First-principles data

With r2SCAN, we obtain for Sc6FeGe2 (P-62m) a formation energy of -0.53 eV atom⁻¹.